Computed values

Formula, Symmetry, Method, Remark, Result
BaPtCl6, R-3m, r2SCAN+rVV10, -, Bader partial charge averaged over Ba sites 1.66 e; Bader partial charge averaged over Pt sites 1.08 e; Bader partial charge averaged over Cl sites -0.46 e
Sr2Pd3Au3Ga2, "C2/m, monoclinic", DFT (PBEsol), doubtful, imaginary refractive index (589 nm) 3.500
La2CoNiSi4, Amm2, r2SCAN meta-GGA, "metallic, and in good metals electrons carry most of the heat", Pugh ratio (K/G) 1.67; longitudinal elastic wave velocity (vl) 5.82 km/s; transverse sound velocity 3.36 km/s; Debye sound velocity vD 3.73 km/s; Debye temperature θD 424 K; minimum lattice thermal conductivity 1.0 W m-1 K-1
TlCuAlF6, "C2, monoclinic", r2SCAN+U, -, site-projected magnetic moment of Cu 0.81 μB
Ba4O3, "R-3m, rhombohedral", rev-vdW-DF2, -, calculated band-gap energy 0.00 eV
Sr3CaRhO6, "R-3c, rhombohedral", r2SCAN shifted to the HSE06 gap, -, static index of refraction (electronic only) 2.34; high-frequency dielectric constant 5.49; index of refraction at 589 nm 0.88; long-wavelength birefringence 0.294; birefringence Δn at 589 nm 1.154; optical absorption edge at 1 μm⁻¹ (direct transitions only) 1.55 eV
Bi2Sb2Te3Se3, "R3m, rhombohedral", r2SCAN+rVV10 shifted to the HSE06 gap, -, calculated absorption onset relative to the band gap 0.20 eV; optical absorption edge at 10 μm⁻¹ (direct transitions only) 1.32 eV; coefficient of direct absorption for 589 nm light 61 per μm; ideal PCE at 0.5 μm absorber thickness (direct transitions only) 14.8 %
KLaMnWO6, "P21, monoclinic", r2SCAN+U, -, energy above the convex hull 0.0 meV per atom; density 6.52 g/cm3
Zn2Ga6Al, "R3, rhombohedral", r2SCAN meta-GGA, -, 3p orbital population per Al atom (occupied states) 2.1; Al 3p-band center vs. EF (occupied states) -3.95 eV
SrLa5Ag6, "Cmmm, orthorhombic", r2SCAN meta-GGA, -, "plasma frequency ωp 3.85 eV; rms band velocity at the Fermi level 4.65 ×10⁵ m/s; ρ·λ 16.1 ×10⁻¹⁶ Ω m²; ωp,min 3.31 eV; Drude plasma energy (maximum over directions) 4.29 eV; ρ0λ along the best axis 13.1 ×10⁻¹⁶ Ω m²"
Tm2Ge2O7, P41212, r2SCAN meta-GGA, -, average Tm vibrational frequency ωav 141 cm⁻¹; average Ge vibrational frequency ωav 305 cm⁻¹; average O vibrational frequency ωav 465 cm⁻¹
BiTiSe2, C2/c, HSE06 hybrid DFT, -, largest absolute integrated magnetization in any Ti atomic sphere 0.69 μB